Calculations on CoAl3 (P4/mmm) with HISS yield a minimum optical phonon frequency ω_min at the Γ point (imaginary modes negative) of 89.43 1/cm.
Calculations on KCsS₂ (#44) with PBEsol yield a minimum optical phonon frequency ω_min at the Γ point (imaginary modes negative) of 73.70 1/cm, a one-third of the trace of the high-frequency dielectric tensor of 3.100 and a zero-frequency electronic refractive index (directional average) of 1.761.
Calculations on Ga₃Pd₂Ca₃Ge (#189) with PET-OMAD-S (machine-learned potential) yield a minimum optical phonon frequency ω_min at the Γ point (imaginary modes negative) of 78.33 1/cm.
Calculations on ZnPbSSe (#186) with rVV10 yield a minimum optical phonon frequency ω_min at the Γ point (imaginary modes negative) of 16.73 1/cm.
With PET-MAD-S 1.6 (machine-learned potential), we obtain for Ge4SeTe3 (Pm) a minimum optical phonon frequency ω_min at the Γ point (imaginary modes negative) of 59.18 1/cm.
With r2SCAN, we obtain for NaGeO6I (P312) (-3% biaxial strain in the (0001) plane) a minimum optical phonon frequency ω_min at the Γ point (imaginary modes negative) of 166.4 1/cm.
Calculations on Si2Ge3C (Imm2) (+0.75% shear strain between [010] and [100]) with r2SCAN yield a minimum optical phonon frequency ω_min at the Γ point (imaginary modes negative) of 106.2 1/cm.
With PBEsol, we obtain for Cu₃Au₂ (#139) (at a pressure of 12 GPa) a minimum optical phonon frequency ω_min at the Γ point (imaginary modes negative) of 95.00 1/cm.